Computed values

DFT-LDA predicts that monoclinic Ag<sub>3</sub>BrF<sub>4</sub>Na<sub>2</sub> [Cm] (remark: doubtful: the cell and its end members may not have kept one structure) has an enthalpy of mixing ΔH<sub>mix</sub> from the I4/m end members Ag<sub>5</sub>F<sub>4</sub>Br and Na<sub>5</sub>F<sub>4</sub>Br of -6.311 meV per atom. r²SCAN predicts that orthorhombic Cu<sub>2</sub>S<sub>2</sub>SeSi [Imm2] has an rms vibrational amplitude of Cu in the a direction at 298 K of 0.118 Å, a b-axis RMS displacement of Cu at 298 K of 0.127 Å, a u<sub>rms</sub>,∥c(Cu, 298 K) of 0.128 Å, an rms vibrational amplitude of Si in the a direction at 298 K of 0.086 Å, a b-axis RMS displacement of Si at 298 K of 0.084 Å and a u<sub>rms</sub>,∥c(Si, 298 K) of 0.087 Å. GW (G0W0 from r2SCAN) predicts that monoclinic Cu<sub>2</sub>SSe<sub>3</sub>SiZn [Cm] has a VBM quasiparticle weight Z of 0.72 and a quasiparticle weight at the conduction band minimum of 0.79. r²SCAN gives rhombohedral GaIn<sub>3</sub>P<sub>3</sub>Sb [R3m] (under uniaxial strain of +3% in the [1-100] direction) a lowest zone-centre optic mode frequency (negative when imaginary) of 39.50 cm^-1. r²SCAN gives tetragonal BrF<sub>5</sub>Pb<sub>2</sub>Ra [P4/nmm] a principal EFG component V<sub>zz</sub> at the Ra site of -5.55 ×10²¹ V/m², an EFG asymmetry (Ra) of 0.00, a principal EFG component V<sub>zz</sub> at the Br site of -3.03 ×10²¹ V/m², an EFG asymmetry (Br) of 0.00, a magnitude of the Br quadrupole coupling constant of 22.6 MHz and a frequency of the uppermost Br NQR line of 11.3 MHz. DFT-LDA predicts that orthorhombic S<sub>4</sub>Sc<sub>3</sub> [Cmmm] has a formation energy per atom of -2.34 eV atom⁻¹. r2SCAN+SOC gives mobile holes (h⁺) in tetragonal HgO<sub>2</sub>Rb<sub>2</sub> [I4/mmm] a thermopower S with 1e+18 carriers/cm³ at room temperature of 662 uV/K, a thermopower S with 1e+19 carriers/cm³ at room temperature of 465 uV/K, a thermopower S with 1e+20 carriers/cm³ at room temperature of 277 uV/K and a thermopower S with 1e+21 carriers/cm³ at room temperature of 146 uV/K. HSE predicts that C2H12MoN6O4 [P21/m] has a computed band gap of 5.70 eV. HSE predicts that cubic CaSnZn<sub>2</sub> [Fm-3m] has a lowest zone-centre optic mode frequency (negative when imaginary) of 99.64 cm^-1. r2SCAN+D3(BJ)-ATM predicts that monoclinic Ca<sub>2</sub>MgO<sub>6</sub>Te [C2/m] has a cell volume per atom of 11.6 A^3/atom. r2SCAN+rVV10 gives SrSnTe2 [P21/c] a mean net atomic charge of Sr from Bader analysis of 1.48 e, a mean net atomic charge of Sn from Bader analysis of 0.68 e and a mean net atomic charge of Te from Bader analysis of -1.08 e. r²SCAN gives monoclinic Cu<sub>11</sub>YZn [C2/m] a principal EFG component V<sub>zz</sub> at the Y site of 0.76 ×10²¹ V/m², an EFG asymmetry (Y) of 0.76, a principal EFG component V<sub>zz</sub> at the Zn site of -4.43 ×10²¹ V/m², an EFG asymmetry (Zn) of 0.23, a magnitude of the Zn quadrupole coupling constant of 13.1 MHz and a frequency of the uppermost Zn NQR line of 3.88 MHz. r²SCAN predicts that rhombohedral Ba<sub>6</sub>PdSr<sub>3</sub> [R-3m] has a plasma energy of 1.26 eV, a r.m.s. Fermi speed of 1.96 ×10⁵ m/s, a bulk resistivity × electron mean free path of 71.9 ×10⁻¹⁶ Ω m², an ω<sub>p</sub>,min of 0.98 eV, a maximum plasma frequency of 1.69 eV and an electrical resistivity times electron mean free path (ρ·λ) for transport along the best axis of 44.4 ×10⁻¹⁶ Ω m². r²SCAN gives rhombohedral C<sub>4</sub>NiS<sub>8</sub>Ta<sub>8</sub> [R-3m] a Ni atomic magnetic moment μ(Ni) of 1.21 μB. r²SCAN predicts that tetragonal Co<sub>4</sub>Ge<sub>3</sub>La<sub>2</sub>Sb [P4mm] has a logarithmic derivative of the magnetic moment with respect to volume of 1.85 and a B of 100 GPa. r2SCAN+rVV10 gives a-Al<sub>27.5</sub>Hf<sub>12.4</sub>O<sub>48.1</sub>N<sub>12</sub> (remark: a learned potential made the glass) a gravimetric density of 5.658 g/cm³, an elastic modulus (E) of 158.597 GPa, an average cation coordination number of 5.004, an average bond length of 1.944 Å and a formation energy E<sub>f</sub> of -2.951 eV atom⁻¹. HSE06+SOC predicts that the AlP<sub>1−x</sub>Sb<sub>x</sub> (x = 0.125)–Si<sub>1−x</sub>Ge<sub>x</sub> (x = 0.9375) heterointerface (substrate: Ge(110)) (remark: this method failed a lab check: barrier for electrons) has a conduction band discontinuity ΔE<sub>c</sub> (positive if higher in Si<sub>0.0625</sub>Ge<sub>0.9375</sub>) of 0.219 eV. r2SCAN+rVV10 gives amorphous Si51Ti25La18Zr6 oxide (remark: a learned potential made the glass) a phonon heat capacity C<sub>v</sub>(500 K) in the harmonic approximation of 0.695 J g⁻¹ K⁻¹ and a phonon heat capacity C<sub>v</sub>(600 K) in the harmonic approximation of 0.730 J g⁻¹ K⁻¹. r2SCAN+rVV10 gives monoclinic C<sub>14</sub>H<sub>14</sub>N<sub>8</sub>NiO<sub>2</sub> [P2<sub>1</sub>/c] a width of the fully spin-polarized energy window below the VBM of 0.30 eV and an opposite-spin CBM relative to the overall CBM of 0.02 eV. SevenNet-0 (machine-learned potential) gives trigonal CoCuP<sub>4</sub>W<sub>2</sub> [P-3m1] a cell volume per atom of 13.9 A^3/atom. the study of doping limits (r2SCAN, against HSE06's band edges) predicts that MgAs2O6 [P-31m] has an n-type Fermi-level limit below E<sub>C</sub> of 0.72 eV, a p-type doping limit above the VBM of 1.20 eV and a doping limit (lesser of n-type and p-type) of 0.72 eV. r²SCAN gives orthorhombic Ir<sub>2</sub>TiZr [Cmcm] a Zr 4d partial density of states at the Fermi level per eV per Zr atom of 0.27, a Ti 3d partial density of states at the Fermi level per eV per Ti atom of 0.42 and an Ir 5d partial density of states at the Fermi level per eV per Ir atom of 0.29. r2SCAN+rVV10 predicts that triclinic C<sub>12</sub>H<sub>16</sub>O<sub>3</sub> [P-1] has a ΔE<sub>hull</sub> of 131 meV per atom, an E<sub>coh</sub> of 4.75 eV atom⁻¹ and a volumetric mass density of 1.33 g/cm³. r²SCAN gives Sc5In7Sn8 [P4/m] a bulk modulus K of 65 GPa.